Within DFT-PBEsol, O3-NaTiO2 (R-3m) is found to have an elastic Debye temperature of 699.0 K.

Within DFT-r2SCAN, Ca (I4/mmm) is found to have a density of 1.54 g/cm³ and a states at Fermi level of 1.522 per eV per atom. Experiment gives Ca (α fcc, Fm-3m) a density of 1550 kg/m³ (298 K).

Within r²SCAN+rVV10, tetragonal LiGdCl₄ (I4₁/a) is found to have a largest atomic moment of 6.97 μB, a magnetisation of 0.60 T and a lead of parallel spins over the best other order of 0.0 meV per magnetic atom.

monoclinic Nd₂HgO₄ (C2/m) was studied in r²SCAN+rVV10, where its bulk modulus equals 113 GPa.

Within r²SCAN+rVV10, Na2SrHgSb2 (P3m1) is found to have a volume of 29 Å³/atom.

Within DFT-r2SCAN, tetragonal LaTa₂O₅N (P4/mmm) is found to have an energy of formation of -3.0 eV/atom.

trigonal Ag₂BaSe₂ (P-3m1) was studied in r²SCAN+rVV10 with independent particles and r²SCAN+rVV10's gap, where absorption reaches 1 per μm, where its photon energy at which absorption reaches 1 per μm equals 1.18 eV.

hexagonal ZrN (zirconium mononitride) (P6₃/mmc) was studied in DFT-r2SCAN, where its phonon-limited resistivity at 300 K equals 18 μΩ cm. As measured, ZrN (cubic (A1), Fm-3m) has a resistivity of 13.6 μΩ cm.

trigonal AlBP₂ (P3m1) (ε_biax = -0.5% in the (11-20) plane) was studied in DFT (LDA) (remark: doubtful: the gap is so narrow that the bands may be inverted), where its mean electron mass equals 0.28 m_e.

monoclinic Cs₂Br₃Cl₃ (P2₁/m) was studied in r²SCAN+rVV10, where its largest Brillouin figure n⁷p²/ρv equals 1791.1 10⁻⁹ m² s/kg, its change of the mean refractive index with pressure equals 57.94 10⁻³ per GPa, its largest stress-optic coefficient equals 133.3 per TPa and its largest acousto-optic figure of merit for longitudinal sound equals 159.63 10⁻¹⁵ s³/kg.

rhombohedral Li₂Ga₃ (R-3m) was studied in DFT-r2SCAN, where its net moment equals 0.0 μB/atom.

hexagonal Ta₃MoN₄ (P-6m2) was studied in DFT-PBE, where its energy of formation equals -0.9 eV/atom.

orthorhombic TaW₂Ti (Pmmm) was studied in EAM (force field), where its shear modulus (Hill average) equals 95.96 GPa, its Young's modulus (Hill average) equals 249.7 GPa, its Poisson's ratio (Hill average) equals 0.301, its longitudinal speed of sound in a polycrystal equals 4.773 km/s, its transverse speed of sound in a polycrystal equals 2.546 km/s and its elastic Debye temperature equals 331.1 K.

Within DFT-HSE06, hexagonal BaCeN₂ (P6₃/mmc) is found to have a calculated least direct gap of 1.70 eV.

Within DFT-HSE06, cubic LiGa(CN)₄ (P-43m) is found to have a calculated band gap of 7.9 eV.

tetragonal LiFeP (P4/nmm) was studied in DFT-r2SCAN, where its net moment equals 0.0 μB/atom.